Simulation summary

| Compound | Space group | Theory | Result | measured |
|---|---|---|---|---|
| rock-salt erbium antimonide | Fm-3m | r2SCAN+rVV10 | shear modulus 44.1 GPa; Young modulus 109 GPa; Poisson's coefficient ν 0.24; volumetric mass density 8.43 g/cc; inverse volume compressibility 69.1 GPa; universal anisotropy index (5G_V/G_R + K_V/K_R − 6) 1.1 | - |
| permingeatite (Cu3SbSe4) | - | r²SCAN | thermal expansion coefficient along the a axis at 300 K 11.0 10⁻⁶/K; axial thermal expansivity (1/b)(db/dT) at 300 K 11.0 10⁻⁶/K; axial thermal expansivity α_c at 300 K 11.0 10⁻⁶/K | linear thermal expansion coefficient 12.4 10⁻⁶/K (300 K) |
| orthorhombic Pd8In2As | Immm | r²SCAN | number of electrons in occupied 4d states per Pd atom 9.3; band center ε_4d − E_F of occupied Pd states -2.79 eV; number of electrons in occupied 5s states per In atom 1.1; band center ε_5s − E_F of occupied In states -6.26 eV; number of electrons in occupied 5p states per In atom 2.0; band center ε_5p − E_F of occupied In states -3.53 eV | - |
| LiCo5Se8 | F-43m | r²SCAN | Drude plasma energy ħΩ_p 1.77 eV; √⟨v_F²⟩ 2.75 ×10⁵ m/s; ρ_0λ product 46.3 ×10⁻¹⁶ Ω m²; current spin polarisation P 97 % | - |